DFT results

Task: estimate the r²SCAN result for LiSrP [P63/mmc].
Answer: unit cell volume 133.4 Å³, number of formula units Z 2 and volume per atom 22.23 Å³

Q: What does r²SCAN give for Fe7Ti3O15 [R-3]?
A: The unit cell volume (hexagonal axes) is 1526 Å³, the number of formula units Z is 6 and the volume per atom is 10.17 Å³.

Q: What does r2SCAN+rVV10 give for Na5(CN2)2 [C2/m]?
A: The unit cell volume is 636.2 Å³, the number of formula units Z is 4 and the volume per atom is 14.46 Å³.

Q: What does r2SCAN+rVV10 give for Pb2ZnO2Cl2 [C2/m]?
A: The unit cell volume (14 atoms) is 276.4 Å³.

Q: What does GGA-PBE give for BaPt2Be2 [I4/mmm]?
A: The unit cell volume is 185.2 Å³, the number of atoms in the cell is 10 and the volume per atom is 18.52 Å³.

Task: estimate the LDA result for orthorhombic beryllium silicon nitride [Pna21].
Answer: unit cell volume (Z = 4) 130.5 Å³

Q: What does r2SCAN+rVV10 give for SrNdCuS3 [Pnma]?
A: The unit cell volume (24 atoms) is 542.6 Å³.

Task: estimate the LDA result for CaSr2Bi2 [P-3m1].
Answer: unit cell volume 179.5 Å³ and number of formula units Z 1

Task: estimate the r2SCAN-L result for FeIr2Al4 [I4/mmm].
Answer: unit cell volume (14 atoms) 201.4 Å³

Task: estimate the BLYP result for Pt2Zn2Ga [P-3m1] (remark: doubtful: it relaxed to a cell whose proportions differ from the given one's by over 8%).
Answer: unit cell volume 89.66 Å³, number of atoms in the cell 5 and volume per atom 17.93 Å³

Task: estimate the PET-OMat-S (machine-learned potential) result for Na3Sr3AsSb2 [P-62m].
Answer: unit cell volume (Z = 1) 278.6 Å³ and volume per atom 30.96 Å³

Task: estimate the PBE+rVV10L result for TaP (tantalum phosphide) [P-6m2].
Answer: unit cell volume (Z = 1) 31.65 Å³ and volume per atom 15.82 Å³